Calculated properties

| formula | space group | functional | energy of formation [eV/atom] |
|---|---|---|---|
| TaTiMo2 | P2/m, no. 10 | MACE-MPA-0 (machine-learned potential) | -0.09 |
| TaVW2B6 | Amm2, no. 38 | r²SCAN | -0.58 |